Computed values

formula; symmetry; functional; result
orthorhombic YPdGa; #62; DFT (r2SCAN); "one-dimensional r.m.s. amplitude of vibration of yttrium atoms at 0 K 0.042 Å; one-dimensional r.m.s. amplitude of vibration of palladium atoms at 0 K 0.041 Å; one-dimensional r.m.s. amplitude of vibration of gallium atoms at 0 K 0.044 Å"
rhombohedral NiCrF6; #148; r²SCAN+U; "one-dimensional r.m.s. amplitude of vibration of nickel atoms at 0 K 0.041 Å; one-dimensional r.m.s. amplitude of vibration of chromium atoms at 0 K 0.038 Å; one-dimensional r.m.s. amplitude of vibration of fluorine atoms at 0 K 0.062 Å"